## Sr₂HfZrO₆ in P4/mmm, no. 123
PBEsol results
volume of the conventional unit cell (10 atoms): 139.6 Å³

## Ti₄CuAg₁₁ in Pm-3m, no. 221
r2SCAN results
unit cell volume: 265.7 Å³
number of formula units Z: 1
volume per atom: 16.61 Å³

## Nb₂RuPt in P4/mmm, no. 123
r2SCAN results
unit cell volume (4 atoms): 64.06 Å³

## Sn₂GeSiO₈ in C2/m, no. 12
LDA results
volume of the conventional unit cell: 243.2 Å³
number of formula units Z: 2

## olivine-type Ca₂SnS₄
r2SCAN results
unit cell volume: 751.5 Å³
number of formula units Z: 4

## Mo3PtS7Te in Pm
optPBE-vdW results
volume of the unit cell (12 atoms): 250.2 Å³

## Ca3Ti2O7 in I4/mmm
rigid-ion Morse (force field) results
conventional cell volume: 288.3 Å³
number of atoms in the cell: 24

## Cs₂BiSbO₄ in C2, no. 5
PBEsol results
cell volume V: 387.8 Å³
number of formula units Z: 2

## ScNi in Pm-3m, no. 221
r2SCAN results
conventional cell volume: 31.14 Å³
number of formula units Z: 1
volume per atom: 15.57 Å³

## L12 Ni3Ge in Pm-3m
HISS results
conventional cell volume: 43.19 Å³
number of atoms in the cell: 4

## ferroelectric LiNbO₃ in R3c, no. 161
BLYP results
cell volume V (hexagonal axes, 30 atoms): 340.0 Å³

## Mo₂₆Sn in Im-3m, no. 229
r2SCAN results
unit cell volume (54 atoms): 852.7 Å³

## La₂IrPtI in P-6m2, no. 187
r2SCAN+rVV10 results
unit-cell volume (5 atoms): 143.5 Å³

## Ti3NbCN3 in R3m
PBEsol results
conventional cell volume (hexagonal axes): 234.1 Å³
number of formula units Z: 3

## Lu₁₅Bi₁₆TaO₄₈ in R3, no. 146
r2SCAN results
unit cell volume (hexagonal axes, Z = 3): 3638 Å³

## Nb5As6 in P63/mcm
PBEsol results
unit-cell volume (22 atoms): 400.5 Å³

## B2NAs in Cmm2
GFN1-xTB (tight binding) results
unit cell volume: 106.6 Å³
number of atoms in the cell: 8

## rutile-type ZrO₂
SevenNet-0 (machine-learned potential) results
cell volume: 80.10 Å³
number of formula units Z: 2
volume per atom: 13.35 Å³

## YNiGa2 in Cmcm
r2SCAN results
volume of the unit cell (Z = 4): 274.2 Å³

## Mo₆ReMn in I4/mmm, no. 139
r2SCAN results
unit cell volume (16 atoms): 244.2 Å³
volume per atom: 15.26 Å³

## PrAu4Zn in R3m
r2SCAN results
volume of the conventional unit cell (hexagonal axes, Z = 3): 349.6 Å³
volume per atom: 19.42 Å³

## Li2ScRuO6 in Fm-3m
MS0 results
unit cell volume (40 atoms): 477.5 Å³

## Nb₆Cu₃Ag in Amm2, no. 38
r2SCAN results
unit cell volume (Z = 2): 323.5 Å³
volume per atom: 16.17 Å³

## Pb₆SiO₈ in F-43m, no. 216
r2SCAN+rVV10 results
conventional cell volume (60 atoms): 1174 Å³
volume per atom: 19.57 Å³

## Y₆Cu₄AgAu in I4/mmm, no. 139
MACE-MPA-0 (machine-learned potential) results
volume of the conventional unit cell (Z = 2): 532.9 Å³

## Ti₃TaAl₂C₂ in P3m1, no. 156
PET-OMAD-S (machine-learned potential) results
cell volume V: 109.7 Å³
number of formula units Z: 1

## LiRa₃Zr₅Ta₃O₂₁ in Cmc2₁, no. 36
r2SCAN results
cell volume V: 1894 Å³
number of atoms in the cell: 132
volume per atom: 14.35 Å³

## ordered Si₀.₅Ge₀.₅ in Imm2, no. 44
r2SCAN results
cell volume V: 256.2 Å³
number of atoms in the cell: 12

## Cs₂Au₂Si in C2/c, no. 15
r2SCAN results
unit cell volume (Z = 4): 695.6 Å³

## Na₂ThBr₃Cl₃ in P31m, no. 157
vdW-DF2 results
unit cell volume: 290.0 Å³
number of atoms in the cell: 9
volume per atom: 32.22 Å³

## NaI in Cmmm, no. 65
PBE+D3(BJ) results
cell volume (4 atoms): 132.4 Å³

## BaB₂PbO₆ in R-3, no. 148
PBEsol results
cell volume (hexagonal axes, Z = 3): 409.1 Å³
volume per atom: 13.64 Å³